Calculated properties

Ag4Au4Bi [I4/mmm, No. 139] by r2SCAN meta-GGA => abs. cross section per particle volume (small sphere in water, 400–700 nm) 20 μm²/μm³, abs. cross section per particle volume (small sphere in water, 700–1350 nm) 3.6 μm²/μm³
CaGe2IrMg [I-4m2, No. 119] by r2SCAN meta-GGA => abs. cross section per particle volume (small sphere in water, 400–700 nm) 19 μm²/μm³, abs. cross section per particle volume (small sphere in water, 700–1350 nm) 8.8 μm²/μm³
AlZn7 [I4/mmm, No. 139] by r2SCAN meta-GGA => abs. cross section per particle volume (small sphere in water, 400–700 nm) 7.5 μm²/μm³, abs. cross section per particle volume (small sphere in water, 700–1350 nm) 0.28 μm²/μm³
Al3Ir2NiScTi2 [Amm2, No. 38] by r2SCAN meta-GGA => abs. cross section per particle volume (small sphere in water, 400–700 nm) 12 μm²/μm³, abs. cross section per particle volume (small sphere in water, 700–1350 nm) 3.1 μm²/μm³